1. lutetium disilicate (Lu2Si2O7) (P21/c): SevenNet-0 (machine-learned potential) unit cell volume (Z = 2) 276.7 Å³
2. PtZrO4 (I41md): SevenNet-l3i5+D3(BJ) (machine-learned potential) unit-cell volume 294.3 Å³, number of formula units Z 4, volume per atom 12.26 Å³